Calculated properties

HSE gives EuAgTeF (space group No. 129) a net magnetic moment μ of 1.75 Bohr magnetons per atom.

r²SCAN predicts that Nd2NCl3(010) surface (space group No. 60) (0.5 Cl (out of NCl) termination above Nd, Cl, NCl0.5 (out of NCl) and Cl) has an out-of-plane displacement of outer chlorine atoms (positive away from the slab centre) of -0.20 Å.

r²SCAN gives La6ZnGe (space group No. 139) (remark: elastically unstable) a stiffness coefficient c11 of 54.3 GPa, a stiffness coefficient c12 of 39.6 GPa, a stiffness coefficient c13 of 29.2 GPa, a stiffness coefficient c33 of 51.8 GPa, a stiffness coefficient c44 of 20.9 GPa and a stiffness coefficient c66 of -3.7 GPa.

DD-RSH-CAM predicts that S on P's site in In4AsP3 (space group P-43m) (remark: further charges may be stable) has a (1+/0) charge transition level above the VBM of 1.18 eV and a (1+/0) charge transition level below the CBM of 0.00 eV.

r2SCAN+SOC predicts that free holes in In6WO12 (space group No. 148) (remark: The holes are so heavy that they may hop rather than move in bands, which the calculation assumes) has a thermoelectric power (TEP) at room temperature with doping of 1e+18 per cubic centimetre of 763 uV/K, a thermoelectric power (TEP) at room temperature with doping of 1e+19 per cubic centimetre of 565 uV/K, a thermoelectric power (TEP) at room temperature with doping of 1e+20 per cubic centimetre of 367 uV/K and a thermoelectric power (TEP) at room temperature with doping of 1e+21 per cubic centimetre of 174 uV/K.

r²SCAN gives BaNiZn11 (space group No. 12) a real relative permittivity (n² − k²) at 633 nm of -11 and an imaginary part of the relative permittivity at 633 nm of 29.

HSE predicts that electrons in HoAs (space group Fm-3m) has a thermoelectric power (TEP) at room temperature with doping of 1e+18 per cubic centimetre of -6 uV/K, a thermoelectric power (TEP) at room temperature with doping of 1e+19 per cubic centimetre of -6 uV/K, a thermoelectric power (TEP) at room temperature with doping of 1e+20 per cubic centimetre of -7 uV/K and a thermoelectric power (TEP) at room temperature with doping of 1e+21 per cubic centimetre of -13 uV/K.

r2SCAN+rVV10 gives RbNa5Bi2 (space group No. 156) a net magnetic moment μ of 0.00 Bohr magnetons per atom.

HSE gives TlInRuH6 (space group No. 149) a computed minimum direct band gap of 2.374 eV, a G_VRH of 18.55 GPa, a Young's modulus E in the Hill approximation of 48.80 GPa, a C11 of 104.1 GPa, a C12 of 61.01 GPa and a C13 of 15.32 GPa.

r²SCAN predicts that La3MnNi8 (space group No. 160) has a site-resolved magnetic moment (Mn) of 4.19 Bohr magnetons.

r²SCAN predicts that Ni3Si (space group No. 194) (remark: metallic, and in good metals electrons carry most of the heat) has a Pugh ratio (K/G) of 3.04, a vl of 6.51 km s⁻¹, a shear wave velocity of 3.11 km s⁻¹, a mean acoustic wave velocity of 3.50 km s⁻¹, a characteristic Debye temperature Θ of 477 K and a minimum lattice thermal conductivity of 1.5 W/m·K.

r²SCAN gives Mn3Pt4Ga (space group No. 139) a net magnetic moment μ of 0.00 Bohr magnetons per atom.

r²SCAN gives Ta3Fe8Pt (space group No. 160) a plasma frequency of 2.64 eV, a Fermi-surface rms average of vF of 2.17 ×10⁵ m/s, a resistivity–mean free path product (ρλ) of 17.2 ×10⁻¹⁶ Ω m², a lowest Drude plasma frequency of 2.19 eV, a max. plasma freq. of 2.83 eV and a ρλ product along the best axis of 14.9 ×10⁻¹⁶ Ω m².

r2SCAN+D3(BJ) gives C18H14O2Se2 (space group No. 2) (pressurized to 1 GPa) a V/N of 9.9 A^3/atom.

r2SCAN+rVV10 with HSE06 band edges gives GaSe(0001) [P63/mmc] deposited on tetragonal CaHCl(001) a valence-band edge of GaSe above that of CaHCl of 1.74 eV and a conduction-band edge of GaSe above that of CaHCl of -1.39 eV.

r2SCAN+SOC predicts that free holes in ScGeF7 (space group No. 11) (remark: The holes are so heavy that they may hop rather than move in bands, which the calculation assumes) has a thermoelectric power (TEP) at room temperature with doping of 1e+18 per cubic centimetre of 703 uV/K, a thermoelectric power (TEP) at room temperature with doping of 1e+19 per cubic centimetre of 504 uV/K, a thermoelectric power (TEP) at room temperature with doping of 1e+20 per cubic centimetre of 308 uV/K and a thermoelectric power (TEP) at room temperature with doping of 1e+21 per cubic centimetre of 128 uV/K.